Computed values

CuCo₂Al₃ in P4/mmm, tetragonal, using the AgCo₂Al₃ cell parameters by r²SCAN → lowest zone-center optical phonon frequency (negative if imaginary) 96.05 cm-1
gamma-WO₃, at 5 gigapascals by GGA-PBEsol → lowest zone-center optical phonon frequency (negative if imaginary) 41.26 cm-1
Y₆AlGaN₂ in Fm3̄m, cubic, strained +6.75% in shear between [110] and [001] by HSE06 → lowest zone-center optical phonon frequency (negative if imaginary) 44.64 cm-1
Ti₂SnS₅Se in P3m1, trigonal, using the Hf₂SnS₅Se cell parameters by r²SCAN+D3(BJ) → lowest zone-center optical phonon frequency (negative if imaginary) 10.52 cm-1
NbWAl in Cmcm, orthorhombic by PET-OMat-S (machine-learned potential) → lowest zone-center optical phonon frequency (negative if imaginary) 78.26 cm-1
PdPt in C2/m, monoclinic by HSE12s → lowest zone-center optical phonon frequency (negative if imaginary) 92.30 cm-1
Tl₃Cd₂Cl₇ in I4/mmm, tetragonal by GGA-PBEsol → lowest zone-center optical phonon frequency (negative if imaginary) -33.42 cm-1, mean high-frequency relative permittivity 4.139, n∞ (orientational average) 2.034
Ti₅S₄ in I4/m, tetragonal by GGA-PBEsol → lowest zone-center optical phonon frequency (negative if imaginary) 144.4 cm-1
ScRhPtAu in Pmmm by GGA-PBEsol → lowest zone-center optical phonon frequency (negative if imaginary) 98.52 cm-1
CaPdAu₄ in F4̄3m, cubic by HISS → lowest zone-center optical phonon frequency (negative if imaginary) 40.46 cm-1
CsRb₂P in Fm3̄m, cubic, using the CsRb₂As cell parameters by PBEsol+D3(BJ) → lowest zone-center optical phonon frequency (negative if imaginary) 63.45 cm-1
Ba₂LaRuO₆ in R3̄, rhombohedral, +0.75% (0001) biaxial strain by HISS (remark: not the ground state) → lowest zone-center optical phonon frequency (negative if imaginary) 57.43 cm-1
1T-PdSe₂, at 15 gigapascals by HSE06 → lowest zone-center optical phonon frequency (negative if imaginary) 113.5 cm-1
CaSn₂ in Cmcm, orthorhombic by HISS → lowest zone-center optical phonon frequency (negative if imaginary) 28.37 cm-1
InTe in R3m, rhombohedral, -1.5% (0001) biaxial strain by PET-MAD-S 1.6+D3(BJ) (machine-learned potential) → lowest zone-center optical phonon frequency (negative if imaginary) 33.48 cm-1
Sr₂MgBN₃ in P4/mmm, tetragonal by r²SCAN → lowest zone-center optical phonon frequency (negative if imaginary) -209.5 cm-1